{"compound": "Mg2Ag6Al", "space_group": "P42/mnm", "method": "r2SCAN", "hyperbolic bandwidth [eV]": 0.00, "mean interband ε″ (800–2500 nm)": 46}
{"compound": "Ca8Ge15RuO40", "space_group": "Pm", "method": "r2SCANh", "formation energy [eV/atom]": -2.24}
{"compound": "(001)-oriented monoclinic KAl2GeAs surface", "space_group": "P2/m, monoclinic", "method": "r2SCAN+rVV10", "remark": "may be polar", "E_surf [J/m²]": 0.90}
{"compound": "NaBGeO4", "space_group": "I-4", "method": "MACE-MPA-0+D3(BJ) (machine-learned potential)", "lowest q = 0 optical phonon frequency ν_opt (minus sign if imaginary) [cm-1]": 151.7}